At the r2SCAN+U level, Cs<sub>2</sub>LiPuBr<sub>6</sub> (space group P-3m1, trigonal) shows a Pu spin moment magnitude (with SOC) of 4.63 μB and a total spin mag. moment incl. SO coupling of 4.86 μB per formula unit.

According to r2SCAN meta-GGA, RhIrZn4Si2 (space group P-6m2) has a theoretical electronic band gap E<sub>g</sub> with SOC included of 0.00 eV.

According to r2SCAN+U and PBEsol+U, PdCrSbO6 (space group P42nm) has a strongest infrared line wavenumber of 571 1/cm, an integrated IR intensity (strongest peak) of 1896 km/mol, a sum of IR intensities of 7052 km/mol and an ω<sub>LO</sub>,max of 756 1/cm.

At the r2SCAN+rVV10 shifted to the HSE06 gap level, C4H10DyN3O12 (space group #2) shows an index of refraction at 48° to the b-axis for a wavelength of 589 nm of 1.54, a refractive index for 589 nm light polarised at an angle of 25° to the a-axis of 1.65 and a n at 589 nm along the indicatrix axis 28° from the crystallographic c axis of 1.70.

At the r2SCAN meta-GGA level, the (0 0 1) face of Y<sub>4</sub>C<sub>7</sub> (space group P2<sub>1</sub>/c, monoclinic) (Y termination above Y) shows a work function φ of 3.51 eV.

According to r2SCAN meta-GGA, the (110) surface of Ba2MgMoO6 (space group Fm-3m) has a surface energy of 1.10 J m-2.

At the DFT (PBEsol) level, Al substituting for Zn in Mg5Zn (space group R32) (1 in 8) shows a density of states within about 0.4 eV of the Fermi energy of 0.349 states/eV per atom.

At the r2SCAN meta-GGA level, V<sub>3</sub>SbO<sub>9</sub> (space group Cc, monoclinic) shows a modulus of rigidity (G) of 11.7 GPa, a Young's modulus of elasticity of 25.8 GPa, a transverse contraction ratio of 0.10, a volumetric mass density of 3.17 g cm⁻³, an inverse volume compressibility of 8.1 GPa and a universal anisotropic index of 2.2.

At the r2SCAN meta-GGA level, SbPO<sub>4</sub> (space group Cmcm, orthorhombic) (remark: has imaginary modes) shows a largest imaginary phonon frequency of -70 1/cm, an upper limit of the phonon spectrum of 1199 1/cm and a highest LO phonon frequency at Γ of 1199 1/cm.

According to r2SCAN+U, CoTi<sub>2</sub>O<sub>2</sub>(PO<sub>4</sub>)<sub>2</sub> (space group P2<sub>1</sub>/c, monoclinic) (absolute temperature 600 K) has a median mean free path of heat carriers of 9.6 nm, a median v<sub>g</sub> of heat-carrying phonons of 3.5 km s⁻¹ and a median phonon lifetime (heat-carrying modes) of 2.7 ps.

At the r2SCAN meta-GGA level, La2InSbO7 (space group Imma) (at 300 K) shows a phonon frequency below which 50% of the heat is carried of 56 1/cm and a phonon frequency below which 90% of the heat is carried of 179 1/cm.

According to r2SCAN meta-GGA, La<sub>2</sub>FeC<sub>2</sub> (space group Pnma, orthorhombic) has a ħω_p of 2.58 eV, an rms Fermi velocity ⟨v_F²⟩^(1/2) of 3.11 ×10⁵ m/s, a ρ<sub>0</sub> × λ of 24.5 ×10⁻¹⁶ Ω m², a lowest plasma frequency ω<sub>p</sub> of 1.66 eV, a maximum plasma frequency of 3.39 eV and a resistivity scaling figure of merit ρλ for the best axis of 15.8 ×10⁻¹⁶ Ω m².

At the r2SCAN+rVV10 with HSE06 band edges level, P6/mmm TaB2(0001) on P-43m Cu3VSe4(110) (remark: this method failed a lab check: a barrier's change between two metals on one substrate) shows an n-type Schottky barrier of 0.66 eV and a p-type Schottky barrier of 1.04 eV.

According to r2SCAN+U, orthorhombic perovskite lanthanum chromite has an O 2p PDOS per atom integrated over occupied states of 4.9 and a centre of gravity of the occupied O 2p states with respect to the top of the valence band of -3.16 eV.

According to HSE06 with spin–orbit coupling, n-type conduction in CdInSbTe (space group R3m, rhombohedral) has a thermopower S with 1e+18 carriers/cm³ at 300 K of -131 μV/K and a thermopower S with 1e+19 carriers/cm³ at 300 K of -41 μV/K.

At the r2SCAN meta-GGA level, Ga<sub>2</sub>Al<sub>3</sub>As<sub>4</sub>P (space group R3m, rhombohedral) (remark: doubtful) shows a lattice thermal conductivity parallel to c (300 K) of 19.47 W/mK.